{"compound": "LaMg2Ag4", "space_group": "I4/mmm", "method": "r²SCAN", "interband contribution to ε_2 at 0.5 eV": 61, "interband contribution to ε_2 at 0.75 eV": 38, "interband contribution to ε_2 at 1 eV": 35, "interband contribution to ε_2 at 1.25 eV": 28, "interband contribution to ε_2 at 1.5 eV": 24, "interband contribution to ε_2 at 2 eV": 16}
{"compound": "Au2ZnSiS4", "space_group": "Pmn21, orthorhombic", "method": "HSE06", "calculated bandgap energy [eV]": 2.4}
{"compound": "Pd2PtPb intermetallic", "space_group": "P4/mmm, tetragonal", "method": "r²SCAN", "shortest Pd–Pd bond length [Å]": 2.88, "shortest Pt–Pb bond length [Å]": 2.88}
{"compound": "TiS2", "space_group": "P-3m1", "method": "HSE06+D3", "magnetic moment [μB per atom]": 0.0}
{"compound": "θ-aluminium trifluoride", "system": "F interstitial", "method": "r2SCAN with HSE06 band edges", "number of unpaired electrons (q = 0)": 1, "number of unpaired electrons (q = -1)": 0.00}
{"compound": "CdZn4Te4Se", "space_group": "Imm2, orthorhombic", "method": "r2SCAN and r2SCAN+rVV10", "remark": "signs depend on the cell's orientation", "r51 (electronic contribution) [pm/V]": 3.57, "r13 (electronic contribution) [pm/V]": 3.59, "r42 (electronic contribution) [pm/V]": -3.36, "r23 (electronic contribution) [pm/V]": -3.40, "r33 (electronic contribution) [pm/V]": 0.06}
{"compound": "MgPd8 intermetallic", "space_group": "I4/mmm, tetragonal", "method": "r²SCAN", "Pd 4d partial density of states at the Fermi level per eV per Pd atom": 1.42}
{"compound": "vacancy-ordered double perovskite Cs2TeBr6", "space_group": "Fm-3m", "method": "BLYP", "enthalpy of formation [eV atom⁻¹]": -1.1}
{"compound": "Ba2Sr3Ga2", "space_group": "C2/m", "method": "r²SCAN", "elastic tensor component C44 [GPa]": 9.7, "elastic tensor component C55 [GPa]": 6.3, "elastic tensor component C66 [GPa]": 8.1, "elastic tensor component C15 [GPa]": 0.0, "elastic tensor component C25 [GPa]": -1.4, "elastic tensor component C35 [GPa]": 3.6}
{"compound": "tantalum niobium phosphide TaNb3P4", "space_group": "Cm, monoclinic", "system": "neutral antisite Ta on the Nb sublattice (site 2 of 3), 24-atom host supercell", "method": "r²SCAN", "avg. 1NN radial relaxation around the defect (+ outward, − inward) [Å]": -0.003, "maximum host-atom displacement Δr_max [Å]": 0.005}
{"compound": "Hf2AsS2", "space_group": "R-3m, rhombohedral", "method": "r2SCAN+rVV10", "calculated bandgap energy [eV]": 0.0}
{"compound": "barium indium arsenide Ba3InAs3", "space_group": "Pnma, orthorhombic", "method": "r2SCAN+rVV10", "electric field gradient V_zz at In [×10²¹ V/m²]": -5.52, "η of the EFG at In": 0.42, "magnitude of e²qQ/h at the In site [MHz]": 103, "highest In NQR frequency [MHz]": 16.9}
{"compound": "FePtCu", "space_group": "P21/m", "method": "r²SCAN", "ρλ along the worst axis [×10⁻¹⁶ Ω m²]": 12.7, "transport spin polarization P_t [%]": 68}
{"compound": "PtSi3P2", "space_group": "P1, triclinic", "system": "p-type carriers", "method": "r2SCAN + spin-orbit coupling", "remark": "The undoped crystal's own electrons and holes change the coefficient by 10 μV/K or more up to 10¹⁹ per cm³ at 900 K, and the second set's often at heavier doping and lower temperature too. Those values hang on the gap, and on giving electrons and holes the same relaxation time. r2SCAN usually makes a gap too narrow. HSE06 gives these bands a gap of 1.00 eV", "peak τ-scaled power factor σS²/τ at 300 K [×10¹⁰ W/(m K² s)]": 10, "peak τ-scaled power factor σS²/τ at 600 K [×10¹⁰ W/(m K² s)]": 29, "peak τ-scaled power factor σS²/τ at 900 K [×10¹⁰ W/(m K² s)]": 48}
{"compound": "Ta2Ir", "space_group": "I4/mcm", "method": "SCAN", "remark": "doubtful: it includes the strain energy of another functional's geometry", "enthalpy of formation [eV atom⁻¹]": -0.6}
{"compound": "V3CoNi2", "space_group": "P4/mmm", "method": "r²SCAN", "color coordinate L*": 82, "CIE a*": 0.00, "CIE 1976 b* coordinate": 0.00, "C*": 0.00}
{"compound": "WMo3 intermetallic", "space_group": "Fm-3m, cubic", "method": "r²SCAN", "average second-order on-site IFC of W atoms [N/m]": 251, "average second-order on-site IFC of Mo atoms [N/m]": 244}
{"compound": "AlSi4Mo5", "space_group": "P4/mmm, tetragonal", "method": "PET-OMAD-S (machine-learned potential)", "enthalpy of formation [eV atom⁻¹]": -0.2}
{"compound": "SeICl", "space_group": "P1, triclinic", "method": "r2SCAN+rVV10", "VB1–VB2 splitting [eV]": 0.83}
{"compound": "film of SrCO3(001) (Pnma) on LaCuO2(01-12) (R-3m)", "method": "r2SCAN+rVV10 with HSE06 band edges", "valence band discontinuity ΔE_v (positive if higher in the film) [eV]": -1.87, "conduction band discontinuity ΔE_c (positive if higher in the film) [eV]": 0.72}
{"compound": "aluminum hafnium tantalum oxide AlHf2TaO8", "space_group": "P2, monoclinic", "system": "Ni interstitial defect", "method": "r2SCAN, against HSE06's band edges", "donor level below the CBM [eV]": 1.01, "distance of the deepest charge transition level from the closer band edge [eV]": 1.92}
{"compound": "TiSbTe4", "space_group": "C2/m, monoclinic", "method": "r2SCAN+rVV10", "average Bader charge of Ti [e]": 1.50, "average Bader charge of Sb [e]": 0.61, "average Bader charge of Te [e]": -0.53}
{"compound": "SrFe2OS2", "space_group": "Pmmn", "system": "(021) surface", "method": "r²SCAN", "E_surf [J/m^2]": 0.6}
{"compound": "zirconium triselenide (ZrSe3)", "space_group": "Cmcm, orthorhombic", "method": "r2SCAN + spin-orbit coupling", "remark": "The undoped crystal's own electrons and holes change the coefficient by 10 μV/K or more up to 10¹⁹ per cm³ at 600 K and up to 10²⁰ at 900 K, and the second set's often at heavier doping and lower temperature too. Those values, of which some even have their sign reversed, hang on the gap, and on giving electrons and holes the same relaxation time. r2SCAN usually makes a gap too narrow", "c-axis Seebeck coefficient α_c (undoped, T = 300 K) [μV/K]": 946, "c-axis Seebeck coefficient α_c (undoped, T = 600 K) [μV/K]": 563, "c-axis Seebeck coefficient α_c (undoped, T = 900 K) [μV/K]": 430}